Simulation summary

Within r2SCAN, orthorhombic BiPO4 in C2221, #20 is found to have a density of 5.91 g/cm³ and a cohesive energy of 4.88 eV/atom. Experiment gives BiPO4 (P21/m) a density of 6.323 g/cm³.
Within Tersoff (force field), ZB GaAs (ε_biax = -3% in the (001) plane) is found to have an energy relative to the unstrained cell of 18.34 meV/atom and a mean in-plane stress, positive in tension of -4.519 GPa.
Within r2SCAN+rVV10, InTeCl in Pnnm is found to have a density of 4.83 g/cm³, an energy above competing phases of 1 meV/atom and a cohesive energy of 3.03 eV/atom.
trigonal ScTa2C3 in P-3m1, #164 was studied in PBEsol, where its magnetic moment equals 0.00 μB per atom.
orthorhombic Y3MgCo4 in Pmm2, #25 was studied in r2SCAN, where its density equals 5.55 g/cm³, its cohesive energy equals 4.15 eV/atom and its states at Fermi level equals 0.55 per eV per atom.
Within r2SCANh, LiSrNbS4 in I-4 is found to have a formation energy of -1.57 eV per atom.
KBi2 in Fd-3m was studied in r2SCAN, where its density equals 7.03 g/cm³, its energy above competing phases equals -31 meV/atom, its cohesive energy equals 2.16 eV/atom and its states at Fermi level equals 0.39 per eV per atom.
orthorhombic EuRh5H2 in Cmmm, #65 was studied in r2SCAN, where its magnetic moment equals 0.68 μB per atom.
Within r2SCAN, a neutral vacancy on the nitrogen sublattice (next to 3 Sc and 3 Y) in trigonal YScAlN3 in P3m1, #156 (24-site supercell) (remark: doubtful) is found to have a net spin moment of the cell of 0.126 μB and a largest spin moment on one atom of 0.021 μB.
Within PBEsol, B2NAs in P-4m2 (+1% biaxial strain in the (100) plane) is found to have a volume of 9.6 Å³ per atom.
The (001) facet of beta-SnF2 (slab thickness = 16.5 Å) was studied in PBEsol (remark: doubtful: the cells may differ in a second way, such as a distortion that only some of them made, so their differences needn't come from the stated change), where its calculated band gap equals 3.39 eV.
Within r2SCAN+rVV10, tetragonal FeSbO4 in I41md, #109 is found to have a calculated band gap of 1.16 eV.
orthorhombic Cu2ZnGeTe4 in Pmm2, #25 (temperature: 600, doping: 20) was studied in a constant relaxation time in r2SCAN with spin-orbit coupling, where its Seebeck coefficient with 10²⁰ electrons per cm³ at 600 K from the bands alone equals -28 μV/K and its Seebeck coefficient with 10²⁰ holes per cm³ at 600 K from the bands alone equals -13 μV/K.
Within r2SCAN, the (110) facet of orthorhombic ordered In0.5Ga0.5P in Pmn21, #31 (slab thickness = 10.7 Å) is found to have a calculated band gap of 1.59 eV. Experimentally, bulk In0.5Ga0.5P (alloy, F-43m) has a band gap of 1.9 eV (298 K, direct, disordered, lattice-matched to GaAs, spectroscopic ellipsometry).
fluorite-type PtSn2 in Fm-3m was studied in PBEsol, where its density of states within about 0.2 eV of the Fermi level equals 0.347 states/eV per atom, its mean Fermi velocity equals 8.803 10⁵ m/s, its Drude plasma energy (mean over directions) equals 5.876 eV and its resistivity times mean free path, ρλ (mean over directions) equals 13.92 10⁻¹⁶ Ω m².
Cu2ZrCl6 in C2 was studied in the Bethe-Salpeter equation (on r2SCAN's bands), where its binding energy of the lowest singlet exciton by the Bethe-Salpeter equation equals 0.561 eV, its height of the first bright exciton above the lowest singlet equals 0.000 meV, its total oscillator strength of the first bright exciton equals 0.25 per nm³ and its height of the lowest singlet exciton above the lowest triplet equals 43.2 meV.